First-principles data

compound; space group; system; method; result
Co1 Li1 O4 Ti1; Imma; -; r2SCAN+U; "ρ_calc 4.33 g/cm³; decomposition energy (negative if stable) 27 meV atom⁻¹"
Ac1 La1 O3; P-3m1; temperature: 300; Boltzmann equation in PET-MAD, on a structure that the potential relaxed and DFT didn't; "orientationally averaged κph at T = 300 K from the BTE with MLIP force constants 2.99 W/m·K; κph at 300 K along the most thermally conductive direction, from the BTE using a machine learning potential (MLP) 3.27 W/m·K; lowest principal lattice thermal conductivity (LTC) at 300 K from a phonon BTE calculation with a machine learning potential (MLP) 2.44 W/m·K; anisotropy factor κ_lat(max)/κ_lat(min) at T = 300 K from the BTE with MLIP force constants 1.34; average isotopically pure lattice thermal conductivity at 300 K (BTE, machine-learning potential) 3.00 W/m·K; average fractional linewidth Γ/ω at T = 300 K from the phonon BTE with an ML potential 3.4 %"
zinc-blende BAs; -; (111) in-plane biaxial strain of +2.4%, no out-of-plane cell relaxation; PBE+D2; "harmonic average of the effective mass of holes over crystal directions 0.231 m_0; energy difference ΔE with respect to the unstrained lattice 16.87 meV atom⁻¹; mean biaxial stress (tension positive) 7.966 GPa"
Cu2 Li1 Si1; Fm-3m; -; DFT-LDA; heat of formation -0.3 eV atom⁻¹